Within DFT-HSE06, SmMoO4Cl [C2/m] (remark: 4f levels left out) is found to have a calculated electronic band gap of 3.92 eV.

Within r2SCAN+rVV10 with HSE06 band edges, the point defect S_Mo in 3R-molybdenum sulfide selenide [R3m, no. 160] (in the growth regime where the defect forms most readily) is found to have a defect formation enthalpy with the Fermi energy at midgap of 3.68 eV.

Within DFT-HSE06, SrGeO3 [C2/c] is found to have a high-frequency dielectric constant of 2.96, an optical index n of 1.72, a double refraction of 0.045, an electronic zero-frequency reflectivity R(0) of 0.070 and an electronic polarizability volume of 7.11 Å³ per formula unit.

AlB2 [Cmcm] was studied in DFT-r2SCAN, where its signed spin polarisation of the current (majority +, minority −) equals 0.00 %, its smallest principal value of the plasma frequency tensor equals 5.29 eV, its intraband plasma frequency maximised over crystal directions equals 8.14 eV, its ρλ product equals 14.1 10⁻¹⁶ Ω m², its (ρλ)_min (best transport axis) equals 9.1 10⁻¹⁶ Ω m² and its ρ0λ along the worst transport axis equals 21.1 10⁻¹⁶ Ω m².

Within DFT (LDA), MgSiAsP [C2, no. 5] (ordered C2 structure) (remark: doubtful: it includes the strain energy of another functional's geometry) is found to have an energy relative to the I212121 ordering of 0.334 meV per atom.

The (10-10) surface of La3MnGaS7 [P63] (ending in half a plane of Mn over S) was studied in DFT-r2SCAN, where its Mn surface-atom displacement along the outward normal, referenced to the slab center equals -0.44 Å.

RbAsCl6 [F-43m, no. 216] was studied in r2SCAN+rVV10, where its formation energy equals -1.11 eV/atom.

Within r2SCAN+rVV10 shifted to the HSE06 gap, Li2TeI6 [R-3] is found to have a calculated excess of the optical onset over the energy gap of 0.02 eV, a direct absorption onset at α = 10 μm⁻¹ of 2.62 eV, an α_dir(589 nm) of 0.00 per μm and a η_max of an ideal 0.5 μm thick solar cell (direct transitions only) of 10.7 %.

Co4Sn [R-3m] was studied in DFT-r2SCAN, where its magnetic moment equals 1.43 μB per atom.

Hf4PbGe [I422, no. 97] was studied in DFT (LDA), where its lowest zone-center optical phonon frequency (negative if imaginary) equals 51.28 cm^-1.

SrMnO2I [Cmcm] (at 300 K) was studied in r2SCAN+U, where its median heat-carrier MFP equals 12 nm, its median group velocity of heat-carrying phonons equals 2.7 km/s and its median τ of heat-carrying phonons equals 2.9 ps.

SrFe2O4 [P21/m] was studied in DFT-HSE06, where its calculated electronic band gap equals 2.92 eV.

Within DFT-r2SCAN, the (111) surface of Co2InGe [Fm-3m] is found to have a surface energy per unit area of 0.87 J m⁻².

Within r2SCAN+U+rVV10, Cs2SrVCl6 [Fm-3m, no. 225] is found to have an electron density-of-states effective mass of 3.5 m₀, a 300 K effective density of conduction-band states NC of 1.7e+20 cm^-3, an energy of the next same-spin conduction band above the lowest conduction band of 0.01 eV, a mh* of 8.4 m₀, an effective hole mass for density of states calculations of 7.2 m₀ and a Nv at room temperature of 4.9e+20 cm^-3.

Cu(111) on Ca-ended CaTiO3(010) (orthorhombic perovskite structure) was studied in r2SCAN+rVV10 (remark: this method failed a lab check: a work of adhesion's change between two substrates), where its interfacial cleavage energy equals 0.90 J m⁻², its adhesion work (no more than twice the surface energy of the metal) equals 0.90 J m⁻² and its contact angle θ equals 121 °.

The (100) surface of SrCuNiF6 [C2, no. 5] (film 5.4 angstroms in thickness) was studied in HISS, where its magnetic moment equals 0.33 μB per atom.

Within DFT-PBEsol, CoO [F-43m] (spins up-up-down-down) is found to have an electronic density of states near the Fermi level (within about 0.4 eV) of 0.905 states/eV per atom and a ΔE with respect to the parallel-spin start of -43.12 meV per Co atom.

WSi2 (101) on SrN6 (011) was studied in r2SCAN+rVV10, where its d_min (film–substrate) equals 2.12 Å and its interfacial dipole equals 1.31 eV.

Within DFT-PBEsol, Ba2ScNbO6 [Amm2] (-1.5% biaxial strain in the (010) plane) is found to have a cell volume per atom of 13.6 Å³ per atom.

BaZn5 [Cmcm] was studied in DFT-r2SCAN, where its energy below which phonons contribute half of the electrical resistivity at 77 K equals 11 meV.

Within DFT-r2SCAN, Sc3RuIn3Ge2 [P-62m, no. 189] is found to have a formation energy of -0.59 eV/atom.

MgMoO4 (010) on BeSiN2 (010) was studied in r2SCAN+rVV10, where its work of separation (WoS) equals 0.84 J m⁻², its d_min (film–substrate) equals 1.72 Å and its interfacial dipole equals -0.66 eV.

KNa2RhF6 [P21/c, no. 14] was studied in r2SCAN shifted to the HSE06 gap, where its n∞ equals 1.48, its high-frequency dielectric constant equals 2.19, its real part of the complex refractive index at 589 nm equals 1.49, its birefringence Δn at long wavelengths equals 0.009, its birefringence value (Δn) at λ = 589 nm equals 0.009 and its V-number equals 58.

beta-tungsten oxide (W10O29) was studied in MS2, where its magnetic moment equals 0.00 μB per atom.

Ba3Pt4Ge4 [Immm, no. 71] was studied in DFT-r2SCAN, where its Ge 4p PDOS per atom integrated over occupied states equals 3.1 and its centroid of the occupied Ge 4p PDOS (EF = 0) equals -3.12 eV.

Sc2RhPdAl4 [Amm2, no. 38] was studied in DFT-r2SCAN, where its ε2^inter(3 eV) equals 12 and its ε2^inter(5 eV) equals 9.5.

Cu2Si [Immm] was studied in DFT-r2SCAN, where its ħω_p equals 7.33 eV, its Fermi velocity vF (rms) equals 9.75 ×10⁵ m/s, its product of electrical resistivity ρ and carrier mean free path λ equals 9.25 ×10⁻¹⁶ Ω m², its lowest plasma frequency ωp equals 5.67 eV, its largest principal plasma frequency equals 8.33 eV and its ρλ product along the best axis equals 7.16 ×10⁻¹⁶ Ω m².

Within r2SCAN+rVV10 with HSE06 band edges, NbPd3 (112) on top of cubic C (110), fit 2 (remark: this method failed a lab check: a barrier's change between two metals on one substrate) is found to have a ΦBn of 3.96 eV and a ΦBp of 1.34 eV.

a PbSe (110)/Cu2SnS3 (010) heterostructure was studied in r2SCAN+rVV10 with HSE06 band edges, where its valence band offset (PbSe relative to Cu2SnS3) equals -0.23 eV.

The neutral point defect V_Hf (next to 9 Ag and 1 Pd) in Hf2PdAg3 [P4mm, no. 99] (24 atoms per supercell) was studied in DFT-r2SCAN, where its mean outward relaxation of the nearest neighbours around the defect equals -0.083 Å and its largest host-atom relaxation distance equals 0.201 Å.

Within DFT-PBEsol, γ-TiCu [P4/nmm, no. 129] ((100) in-plane biaxial strain of +1.2%) is found to have a lowest zone-center optical phonon frequency (negative if imaginary) of 180.4 cm^-1.

Within PET-OMat-S (machine-learned potential), Cu3PTe4 [P-43m] (remark: metallic, and in good metals electrons carry most of the heat; the lattice part leaves out scattering by electrons, so may be too high) is found to have a lowest zone-center optical phonon frequency (negative if imaginary) of 51.28 cm^-1, a direction-averaged lattice contribution to the thermal conductivity at room temperature of 3.789 W/m·K and an average lattice thermal conductivity of the isotopically pure crystal at room temperature of 3.819 W/m·K.